DFT results

compound & symmetry & method & remark & total magnetic moment [μB/formula unit] \\
\hline
MnS$_2$ & R-3m, rhombohedral & DFT (LDA) & other calculations of this phase find no net moment & 2.78 \\
Cu$_2$ZnGeTe$_2$Se$_2$ & C2, monoclinic & r²SCAN+rVV10 & - & 0.00 \\